According to DFT (r2SCAN), BaGa intermetallic (P-1) has a C45 of -0.3 GPa, a C46 of -3.8 GPa and a C56 of 6.7 GPa.
According to r2SCAN+U, TbNi(SO4)(OH)3 (Pnma) has a C11 of 156 GPa, a C12 of 57.5 GPa, a C13 of 59.4 GPa, a C22 of 124 GPa, a C23 of 49.3 GPa and a C33 of 139 GPa.
At the DFT (r2SCAN) level, CaNi4As2 (P42/mnm) shows a C11 of 197 GPa, a C12 of 99.7 GPa, a C13 of 114 GPa, a C33 of 233 GPa, a C44 of 80.0 GPa and a C66 of 77.3 GPa.
At the DFT (r2SCAN) level, CaBi2RuO8 (calcium bismuth ruthenium oxide) (P2/m) shows a C46 of 14.0 GPa.
According to DFT (r2SCAN), Cu2MgO4 (copper magnesium oxide) (Cmcm) has a C44 of 106 GPa, a C55 of 45.1 GPa and a C66 of 92.7 GPa.
According to DFT (r2SCAN), Rh3AuGe4 (rhodium gold germanide) (Pm) has a C46 of -3.3 GPa.
According to DFT (r2SCAN), ScZr2Sb (scandium zirconium antimonide) (Cmcm) has a C11 of 115 GPa, a C12 of 53.1 GPa, a C13 of 73.7 GPa, a C22 of 181 GPa, a C23 of 55.0 GPa and a C33 of 119 GPa.
At the DFT (r2SCAN) level, NaCu(IO3)3 (P-1) shows a C45 of -2.1 GPa, a C46 of 1.1 GPa and a C56 of -2.1 GPa.
According to DFT (r2SCAN), BaSi6ON8 (Imm2) has a C11 of 291 GPa, a C12 of 132 GPa, a C13 of 74.3 GPa, a C22 of 409 GPa, a C23 of 82.4 GPa and a C33 of 362 GPa.
At the r2SCAN+rVV10 level, Ba8IrPt3 intermetallic (R-3m) shows a C11 of 37.5 GPa, a C12 of 14.2 GPa, a C13 of 9.3 GPa, a C33 of 13.9 GPa, a C44 of 4.1 GPa and a C14 of 1.5 GPa.
According to DFT (r2SCAN), AlGe (aluminum germanide) (P-1) has a C45 of 7.8 GPa, a C46 of -1.4 GPa and a C56 of 6.9 GPa.
According to DFT (r2SCAN), TiMn2Ga5 intermetallic (I4/mmm) has a C11 of 193 GPa, a C12 of 45.8 GPa, a C13 of 51.2 GPa, a C33 of 190 GPa, a C44 of 73.6 GPa and a C66 of 75.4 GPa.
According to DFT (r2SCAN), Zr3CrAl3Ge2 (P-62m) has a C11 of 202 GPa, a C12 of 68.0 GPa, a C13 of 92.6 GPa, a C33 of 204 GPa and a C44 of 86.9 GPa.
At the DFT (r2SCAN) level, Zr5Ge4 (zirconium germanide) (P4_12_12) shows a C11 of 244 GPa, a C12 of 77.8 GPa, a C13 of 75.1 GPa, a C33 of 245 GPa, a C44 of 66.9 GPa and a C66 of 90.2 GPa.
According to r2SCAN+rVV10, C5H9Cl5MoNO2 (P2_1) has a C11 of 23.1 GPa, a C12 of 9.5 GPa, a C13 of 10.9 GPa, a C22 of 17.8 GPa, a C23 of 7.0 GPa and a C33 of 29.0 GPa.
At the DFT (r2SCAN) level, Ti4PdCu (P4/mmm) shows a C11 of 238 GPa, a C12 of 66.2 GPa, a C13 of 125 GPa, a C33 of 178 GPa, a C44 of 84.7 GPa and a C66 of 42.4 GPa.
At the DFT (r2SCAN) level, EuPdSn intermetallic (Pnma) shows a C44 of 31.6 GPa, a C55 of 19.7 GPa and a C66 of 24.9 GPa.
At the DFT (r2SCAN) level, Zr2Cu2Si3 (Cmcm) shows a C44 of 43.8 GPa, a C55 of 115 GPa and a C66 of 91.5 GPa.
According to DFT (r2SCAN), Sc3GaTe2 (scandium gallium telluride) (C2/m) has a C11 of 110 GPa, a C12 of 35.8 GPa, a C13 of 44.6 GPa, a C22 of 112 GPa, a C23 of 45.2 GPa and a C33 of 105 GPa.
At the DFT (r2SCAN) level, ScMgAu4Zn2 intermetallic (R-3m) shows a C11 of 164 GPa, a C12 of 94.7 GPa, a C13 of 88.6 GPa, a C33 of 162 GPa, a C44 of 20.5 GPa and a C14 of -16.7 GPa.
According to DFT (r2SCAN), Ca2AgGeSi2 (Fmmm) has a C11 of 179 GPa, a C12 of 20.4 GPa, a C13 of 49.3 GPa, a C22 of 87.8 GPa, a C23 of 21.0 GPa and a C33 of 182 GPa.
According to DFT (r2SCAN), Zr2ON2 (P1) has a C44 of 101 GPa, a C55 of 96.2 GPa, a C66 of 95.2 GPa, a C14 of -0.1 GPa, a C15 of -0.4 GPa and a C16 of -1.8 GPa.
At the r2SCAN+U level, Sr2NiTaO6 (strontium nickel tantalum oxide) (I4/m) shows a C16 of 11.6 GPa.
At the DFT (r2SCAN) level, Mg2NiSn2 intermetallic (C2/m) shows a C44 of 3.2 GPa, a C55 of 37.6 GPa, a C66 of 20.6 GPa, a C15 of -0.7 GPa, a C25 of 3.6 GPa and a C35 of -11.9 GPa.